Calculated properties

## C5Si3 (space group No. 38)
PBEsol results
unit cell volume: 153.4 Å³
number of atoms in the cell: 16

## CrGaInO6Sc (space group No. 146)
PBE0 results
conventional cell volume (hexagonal axes, Z = 3): 325.7 Å³